Calculated properties

compound & symmetry & theory & result \\
\hline
BrIn$_2$S$_2$ & No. 12 & optB86b-vdW & conventional cell volume 537.6 Å³; number of formula units Z 4 \\
GeO$_8$Si$_3$ & No. 12 & rigid-ion Morse (force field) & conventional cell volume 206.7 Å³; number of atoms in the cell 24 \\
AgAu$_3$Ca$_2$Ge$_2$S$_4$Se$_4$ & No. 3 & HSE06 & conventional cell volume 422.0 Å³; number of atoms in the cell 16 \\
CuMgVO4 & Cmcm & r2SCAN & conventional cell volume (28 atoms) 307.2 Å³ \\
FeCN2 & P63/mmc & PBE & conventional cell volume 81.28 Å³; number of atoms in the cell 8 \\
N$_4$Ti$_3$Zr & No. 139 & r2SCAN & conventional cell volume (16 atoms) 163.5 Å³; volume per atom 10.22 Å³ \\
Ag$_3$Au$_3$In$_5$Pd$_3$Sn & No. 146 & r2SCAN & conventional cell volume (hexagonal axes, Z = 3) 900.3 Å³ \\
Cu$_2$TaW & No. 187 & r²SCAN+SOC & conventional cell volume (Z = 1) 58.45 Å³; volume per atom 14.61 Å³ \\
NiRuScSn & No. 216 & r2SCAN & conventional cell volume 252.8 Å³; number of atoms in the cell 16; volume per atom 15.80 Å³ \\
SnPTe3 & Pc & r²SCAN+rVV10 & conventional cell volume (20 atoms) 628.8 Å³; volume per atom 31.44 Å³ \\
NNiSiY & No. 129 & r2SCAN & conventional cell volume (8 atoms) 108.3 Å³ \\
WNb & Cmmm & PET-OMAD-S (machine-learned potential) & conventional cell volume (Z = 2) 66.02 Å³; volume per atom 16.51 Å³ \\
Mn2Pd5Pt & Pbam & r2SCAN & conventional cell volume 237.8 Å³; number of formula units Z 2 \\
CdS$_2$Zn & No. 115 & TPSS & conventional cell volume 91.48 Å³; number of atoms in the cell 4; volume per atom 22.87 Å³ \\
yttrium(III) nitride & No. 194 & WC & conventional cell volume (4 atoms) 67.38 Å³ \\
Dy$_2$PmSe$_6$Tl$_3$ & No. 12 & r²SCAN+rVV10 & conventional cell volume 693.6 Å³; number of atoms in the cell 24; volume per atom 28.90 Å³ \\
F$_6$GeTi & No. 148 & r²SCAN+rVV10 & conventional cell volume (hexagonal axes) 326.4 Å³; number of atoms in the cell 24 \\
BaSrTi2O6 & Amm2 & PET-MAD-S 1.6 (machine-learned potential) & conventional cell volume 248.6 Å³; number of atoms in the cell 20 \\
Ni$_3$S$_2$Sb$_2$ & No. 12 & r2SCAN & conventional cell volume (Z = 4) 485.8 Å³ \\
KAcTi2O6 & R3m & r²SCAN+rVV10 & conventional cell volume (hexagonal axes, Z = 3) 363.3 Å³ \\
Ge$_2$SnTe$_3$ & No. 164 & PET-MAD-S 1.6 (machine-learned potential) & conventional cell volume (6 atoms) 171.1 Å³; volume per atom 28.52 Å³ \\
behierite (BO$_4$Ta) & - & PET-MAD-S 1.6 (machine-learned potential) & conventional cell volume (24 atoms) 212.1 Å³ \\
Cu3NiO6 & Cmmm & r2SCAN & conventional cell volume 194.4 Å³; number of formula units Z 2 \\
BiCa$_3$Na$_3$Sb$_2$ & No. 189 & SCAN+rVV10 & conventional cell volume 260.9 Å³; number of atoms in the cell 9 \\
TlCd2Cl5 & P-3m1 & HSEsol & conventional cell volume (Z = 4) 896.0 Å³ \\
Ge$_2$Si$_4$VW$_2$ & No. 12 & r2SCAN & conventional cell volume (Z = 2) 246.8 Å³ \\
I$_6$Na$_2$Pt & No. 148 & r²SCAN+D3(BJ) & conventional cell volume (hexagonal axes) 942.4 Å³; number of formula units Z 3 \\
sodium monouranate & No. 55 & r2SCAN & conventional cell volume 193.5 Å³; number of atoms in the cell 14; volume per atom 13.82 Å³ \\
As$_2$Nb$_6$S$_7$ & No. 189 & B3LYP & conventional cell volume (Z = 1) 284.1 Å³; volume per atom 18.94 Å³ \\
AlB2-type MgB2 & P6/mmm & r2SCAN & conventional cell volume (Z = 1) 28.53 Å³ \\
PSSc & No. 64 & r2SCAN & conventional cell volume 403.4 Å³; number of formula units Z 8; volume per atom 16.81 Å³ \\
Fe2WAl & Fm-3m & r2SCAN & conventional cell volume (Z = 4) 204.2 Å³ \\